1. Hg3ZnS4 (#121): DFT (r2SCAN) volume of the conventional unit cell (16 atoms) 387.0 Å³
2. monoclinic Li3Co2SbO6: MACE-MPA-0 (machine-learned potential) volume of the conventional unit cell (Z = 2) 242.8 Å³, volume per atom 10.12 Å³
3. InGaSb2 (#59): DFT-PBEsol volume of the conventional unit cell (8 atoms) 239.2 Å³
4. zinc-blende AlSb: DFT-PBE volume of the conventional unit cell (Z = 4) 240.4 Å³
5. Ag3Ge5P6 (#217): r²SCAN+rVV10 volume of the conventional unit cell (Z = 4) 1096 Å³, volume per atom 19.58 Å³
6. Co2IrNiSi4 (#6): GFN1-xTB (tight binding) volume of the conventional unit cell (Z = 1) 107.7 Å³, volume per atom 13.46 Å³
7. W5Mo2 (#69): EAM (force field) volume of the conventional unit cell 443.7 Å³, number of atoms in the cell 28
8. Ca4SnTe5 (I4/mmm): MACE-MPA-0 (machine-learned potential) volume of the conventional unit cell 658.9 Å³, number of atoms in the cell 20, volume per atom 32.95 Å³
9. LaTiSi (#109): DFT (LDA) volume of the conventional unit cell (Z = 4) 270.5 Å³, volume per atom 22.54 Å³
10. EuPtAl2 (R3m): HSE12s volume of the conventional unit cell (hexagonal axes) 279.3 Å³, number of atoms in the cell 12
11. θ-Al2O3: DFT-PBEsol volume of the conventional unit cell (20 atoms) 189.2 Å³, volume per atom 9.458 Å³
12. La2Ni8ZnGa (#187): DFT (LDA) volume of the conventional unit cell 166.4 Å³, number of formula units Z 1